First-principles data

Within r2SCAN, Ir1 Nb1 Ni1 Rh1 (Pmmm, no. 47) is found to have an EFG tensor eigenvalue V_zz for Nb of 2.20 ×10²¹ V/m², an EFG asymmetry parameter η at the Nb site of 0.71, an absolute value of eQV_zz/h at the niobium nucleus of 17.0 MHz, a highest nuclear quadrupole resonance frequency of niobium of 2.71 MHz and an EFG tensor eigenvalue V_zz for Ni of -0.48 ×10²¹ V/m².
Within r2SCAN, B2 Ir5 Sc2 Si1 (P4/mbm, no. 127) is found to have an EFG tensor eigenvalue V_zz for B of -0.38 ×10²¹ V/m², an EFG asymmetry parameter η at the B site of 0.20, an absolute value of eQV_zz/h at the boron nucleus of 0.369 MHz and a highest nuclear quadrupole resonance frequency of boron of 0.186 MHz.
Within r2SCAN, As4 Hf2 Ni2 Pt2 Ti1 (Pm, no. 6) is found to have a C46 of -5.6 GPa.
Cu1 Zn13 (C2/m, no. 12) was studied in r2SCAN, where its C46 equals 3.1 GPa.
Within r2SCAN, Re1 S1 Te1 (F-43m, no. 216) (T = 300 K) is found to have an upper cut-off frequency enclosing 50% of the integrated spectral thermal conductivity κ(ω) for 100 nm grains of 60 cm⁻¹ and an upper cut-off frequency enclosing 90% of the integrated spectral thermal conductivity κ(ω) for 100 nm grains of 116 cm⁻¹.
Within r2SCAN, C4 Pt1 Sc3 (Immm, no. 71) is found to have a real dielectric function ε_1(633 nm) of 7.2 and an imaginary part of the relative permittivity at 633 nm of 16.
Within r2SCAN, the (10-11) surface of MgB (R-3m) (ending in B over B) is found to have an E_vac − E_F of 4.20 eV.
beta-BeCl2 was studied in r2SCAN, where its EFG tensor eigenvalue V_zz for Be equals -0.04 ×10²¹ V/m², its EFG asymmetry parameter η at the Be site equals 0.77, its absolute value of eQV_zz/h at the beryllium nucleus equals 0.051 MHz and its highest nuclear quadrupole resonance frequency of beryllium equals 0.028 MHz.
La1 N1 Ni2 Si2 (I4/mmm, no. 139) was studied in r2SCAN, where its absolute value of eQV_zz/h at the nickel nucleus equals 12.6 MHz, its highest nuclear quadrupole resonance frequency of nickel equals 6.30 MHz, its EFG tensor eigenvalue V_zz for Si equals 0.25 ×10²¹ V/m², its EFG asymmetry parameter η at the Si site equals 0.00, its EFG tensor eigenvalue V_zz for N equals 0.28 ×10²¹ V/m² and its EFG asymmetry parameter η at the N site equals 0.00.
A15 Nb3Sn (ε = +1.6% along [001], all other strain components zero) was studied in HSE06, where its electronic DOS in a window of about ±0.2 eV centered on the Fermi energy equals 1.013 states/eV per atom.
Br6 Rb1 Ta1 (F-43m, no. 216) was studied in r2SCAN with spin–orbit coupling, where its valence-band spin splitting equals 0.00 meV and its CB spin splitting equals 0.00 meV.
Within PBEsol, Ce incorporated on the La sublattice (site 2 of 2) in Ca1 La2 O6 Zr1 (R3, no. 146) (1/6 substitution) is found to have a substitution energy E_sub of 0.67 eV.
Within r2SCAN, a random alloy of NiFeB (I4/mcm) is found to have an E_form of -0.23 eV atom⁻¹.
CaBO3 (P1) was studied in r2SCAN (remark: without LO-TO splitting), where its top zone-centre optical mode equals 1447 cm⁻¹.
KHg2FeCl8 (P-1) was studied in r2SCAN+U+rVV10, where its size of the spin moment per iron atom with spin-orbit interaction included equals 4.04 μ_B.
CuMg14NiO16 (Pmmm) was studied in r2SCAN+U, where its largest sphere-integrated spin magnetic moment equals 1.65 μ_B.
2H-MoSe2 was studied in HSE06 with spin–orbit coupling, where its Seebeck coefficient S (undoped, DOS scattering, 900 K) equals 426 uV/K.
Ba1 Ce2 Mn1 S5 (I4/mcm, no. 140) was studied in HSE06, where its theoretical electronic band gap equals 2.14 eV.
Cr1 Ni1 Rh1 (Imm2, no. 44) was studied in r2SCAN, where its cell volume per atom equals 12.4 A^3/atom.
Within r2SCAN, In1 Mg4 Pt5 (P4/mmm, no. 123) is found to have an E_form of -0.82 eV atom⁻¹.
Tl4Y3BiS8 (R-3m) was studied in r2SCAN+rVV10, where its EFG tensor eigenvalue V_zz for Y equals 1.75 ×10²¹ V/m², its EFG asymmetry parameter η at the Y site equals 0.37, its EFG tensor eigenvalue V_zz for Bi equals -3.99 ×10²¹ V/m², its EFG asymmetry parameter η at the Bi site equals 0.00, its absolute value of eQV_zz/h at the bismuth nucleus equals 40.8 MHz and its highest nuclear quadrupole resonance frequency of bismuth equals 6.79 MHz.
A neutral missing Sn atom (6-fold site) in Cl6 K1 Na1 Sn2 (R3, no. 146) (40 atoms per supercell) was studied in RS-DDH, where its theoretical energy gap between occupied and unoccupied states equals 2.361 eV.
Pd3 Pt5 (R-3m, no. 166) was studied in r2SCAN, where its bulk modulus B_0 equals 235 GPa.
Within r2SCAN, Mn5 Pd1 Pt4 (Pmmm, no. 47) is found to have a size of the spin moment per manganese atom with spin-orbit interaction included of 4.04 μ_B.
Cd at an interstitial site in wurtzite InP (P63mc, no. 186) was studied in r2SCAN+rVV10, against HSE06's band edges, where its donor transition level below the conduction band minimum equals 0.26 eV and its distance of the deepest charge transition level from the closer band edge equals 0.66 eV.
Ac1 Mg1 Sb2 (Pbcm, no. 57) was studied in optB86b-vdW, where its density ρ equals 6.86 g/cc, its energy above the lowest-energy combination of other phases equals -22 meV per atom and its electronic DOS g(E_F) equals 0.17 per eV per atom.
Within PBEsol, Ge1 Pt3 Si2 Ti1 Zr2 (Imm2, no. 44) ([010], [001] shear strain component = +1.5%) is found to have a lowest optical-branch frequency at the BZ center (negative for an imaginary mode) of 93.93 cm⁻¹, a mean electronic dielectric constant ε_∞ of 17.33 and a n_∞ (orientational average) of 4.163.
Ba3 Pd2 S1 (Pmmn, no. 59) was studied in r2SCAN, where its magnetic moment per atom equals 0.00 Bohr magnetons per atom.
Ca3 Ga2 P4(100) surface (C2/c, no. 15) (terminated by half a plane of Ca, with P beneath, from the bulk band edges) was studied in HSE06, where its surface electron affinity equals 0.83 eV.
Al1 Ga1 Se2 Te2 Zn1 (C2, no. 5) was studied in r2SCAN+rVV10, where its mean Bader atomic volume of zinc equals 15.9 Å3, its mean Bader atomic volume of gallium equals 16.1 Å3, its mean Bader atomic volume of aluminum equals 7.4 Å3, its mean Bader atomic volume of tellurium equals 40.6 Å3 and its mean Bader atomic volume of selenium equals 34.5 Å3.
Within r2SCAN with HSE06 band edges, N vacancy in ZnCN2 (I-42d) (in equilibrium with the phases into which the crystal would decompose) is found to have a formation energy for E_F in the middle of the band gap of 2.11 eV.
Within r2SCAN, Al2 Cu3 Pd1 Zr2 (P3m1, no. 156) is found to have an imaginary part of the interband dielectric function at 3 eV of 17 and an imaginary part of the interband dielectric function at 5 eV of 9.8.